Simulation summary

| formula | space group | case | functional | remark | result |
|---|---|---|---|---|---|
| NaVO2F2 | P21 | Si-on-vanadium substitution (Si_V) | r2SCAN with HSE06 band edges | - | unpaired electrons (charge +2) 1; unpaired electrons (charge +1) 0.00; unpaired electrons (charge 0) 1; unpaired electrons (charge -1) 0.00 |
| SrSnO3 | Cmcm | Sr vacancy | r2SCAN with HSE06 band edges | further charges may be stable | unpaired electrons (charge +2) 0.00; unpaired electrons (charge -1) 1; unpaired electrons (charge -2) 0.00 |
| barium calcium tungstate | I4/m | Ca on the Ba site (CaBa) | r2SCAN with HSE06 band edges | - | unpaired electrons (charge +2) 0.00; unpaired electrons (charge +1) 1; unpaired electrons (charge 0) 0.00 |
| AuAlSe2 | Ibam | Al on the Se site (AlSe) | r2SCAN+rVV10 with HSE06 band edges | - | unpaired electrons (charge +1) 0.00; unpaired electrons (charge 0) 1; unpaired electrons (charge -2) 1; unpaired electrons (charge -3) 0.00 |
| aluminum nitride | P42/mnm | interstitial N (N_i) | r2SCAN with HSE06 band edges | - | unpaired electrons (charge +2) 1; unpaired electrons (charge +1) 2; unpaired electrons (charge 0) 1; unpaired electrons (charge -1) 0.00; unpaired electrons (charge -3) 0.00 |
| elpasolite Cs2NaScF6 | Fm-3m | O-on-F substitution (OF) | r2SCAN with HSE06 band edges | - | unpaired electrons (charge +2) 1; unpaired electrons (charge +1) 2; unpaired electrons (charge 0) 1; unpaired electrons (charge -1) 0.00 |
| kermesite (antimony oxysulfide) | - | Te-on-Sb substitution (TeSb), site 2i at 0.04 0.67 0.13 | r2SCAN+rVV10 with HSE06 band edges | further charges may be stable | unpaired electrons (charge +1) 0.00; unpaired electrons (charge 0) 1 |
| InSiO3 | P-31m | Cl-on-O substitution (ClO) | r2SCAN with HSE06 band edges | - | unpaired electrons (charge +1) 0.00; unpaired electrons (charge 0) 1; unpaired electrons (charge -1) 0.00 |